First-principles data

According to r2SCAN+U, PuTlF4 in #123 has a Vzz at the Tl nucleus of -9.92 ×10²¹ V/m², an asymmetry parameter η of the Tl EFG tensor of 0.03, a Vzz at the F nucleus of -2.93 ×10²¹ V/m² and an asymmetry parameter η of the F EFG tensor of 0.80.

At the r2SCAN+U level, K2CuC2O6 in #43 shows a Vzz at the K nucleus of 1.55 ×10²¹ V/m², an asymmetry parameter η of the K EFG tensor of 0.62, a size of the K NMR quadrupolar coupling CQ of 2.27 MHz, a highest K NQR frequency of 1.20 MHz, a Vzz at the Cu nucleus of -9.33 ×10²¹ V/m² and an asymmetry parameter η of the Cu EFG tensor of 0.32.

According to r2SCAN+rVV10, C26H14Cl2N2O4 in P-1 has a Vzz at the N nucleus of 2.37 ×10²¹ V/m², an asymmetry parameter η of the N EFG tensor of 0.82, a size of the N NMR quadrupolar coupling CQ of 1.17 MHz, a highest N NQR frequency of 1.12 MHz, a Vzz at the Cl nucleus of 34.5 ×10²¹ V/m² and an asymmetry parameter η of the Cl EFG tensor of 0.12.

According to r2SCAN, Mn2CoZnN in P4/mmm has a Vzz at the N nucleus of 0.04 ×10²¹ V/m², an asymmetry parameter η of the N EFG tensor of 0.00, a size of the N NMR quadrupolar coupling CQ of 0.022 MHz and a highest N NQR frequency of 0.017 MHz.

According to r2SCAN+rVV10, Na2LiSnBr6 in R3 has a Vzz at the Li nucleus of 0.01 ×10²¹ V/m², an asymmetry parameter η of the Li EFG tensor of 0.00, a size of the Li NMR quadrupolar coupling CQ of 0.0096 MHz, a highest Li NQR frequency of 0.0048 MHz, a Vzz at the Sn nucleus of 0.154 ×10²¹ V/m² and an asymmetry parameter η of the Sn EFG tensor of 0.00.

According to r2SCAN, SnGaNi6 in #123 has a Vzz at the Ga nucleus of -0.26 ×10²¹ V/m², an asymmetry parameter η of the Ga EFG tensor of 0.00, a size of the Ga NMR quadrupolar coupling CQ of 1.07 MHz, a highest Ga NQR frequency of 0.537 MHz, a Vzz at the Sn nucleus of 2.51 ×10²¹ V/m² and an asymmetry parameter η of the Sn EFG tensor of 0.00.

At the r2SCAN level, Ac2RuO6H in P21/c shows a Vzz at the Ac nucleus of 43.0 ×10²¹ V/m², an asymmetry parameter η of the Ac EFG tensor of 0.67, a Vzz at the Ru nucleus of -4.12 ×10²¹ V/m², an asymmetry parameter η of the Ru EFG tensor of 0.18, a size of the Ru NMR quadrupolar coupling CQ of 45.9 MHz and a highest Ru NQR frequency of 13.7 MHz.

According to r2SCAN, SnCa in #63 has a Vzz at the Sn nucleus of -17.2 ×10²¹ V/m² and an asymmetry parameter η of the Sn EFG tensor of 0.59.

At the r2SCAN+rVV10 level, YLaCa2Se4 in #10 shows a Vzz at the La nucleus of -0.97 ×10²¹ V/m², an asymmetry parameter η of the La EFG tensor of 0.46, a size of the La NMR quadrupolar coupling CQ of 4.82 MHz, a highest La NQR frequency of 1.01 MHz, a Vzz at the Y nucleus of -0.73 ×10²¹ V/m² and an asymmetry parameter η of the Y EFG tensor of 0.07.

At the r2SCAN level, Pd6La2P3 in #189 shows a Vzz at the La nucleus of 3.01 ×10²¹ V/m², an asymmetry parameter η of the La EFG tensor of 0.00, a size of the La NMR quadrupolar coupling CQ of 15.0 MHz, a highest La NQR frequency of 3.21 MHz, a Vzz at the P nucleus of 0.93 ×10²¹ V/m² and an asymmetry parameter η of the P EFG tensor of 0.32.

At the r2SCAN+rVV10 level, C3H16As2N2O8 in C2/c shows a Vzz at the As nucleus of -9.40 ×10²¹ V/m², an asymmetry parameter η of the As EFG tensor of 0.82, a size of the As NMR quadrupolar coupling CQ of 70.7 MHz, a highest As NQR frequency of 39.1 MHz, a Vzz at the N nucleus of 2.60 ×10²¹ V/m² and an asymmetry parameter η of the N EFG tensor of 0.42.

At the r2SCAN level, Zr3Cu2Ga4 in C2/m shows a Vzz at the Cu nucleus of 1.69 ×10²¹ V/m², an asymmetry parameter η of the Cu EFG tensor of 0.49, a size of the Cu NMR quadrupolar coupling CQ of 8.98 MHz and a highest Cu NQR frequency of 4.67 MHz.